Computed values

Calculations on Fe2O13P2V2 (space group C2) with r²SCAN+U yield a cell volume V (38 atoms) of 788.9 Å³.